First-principles data

crystal	space group	functional	total magnetic moment [μB per formula unit]
Nb3Co6Ga2Si	Immm	DFT-r2SCAN	7.00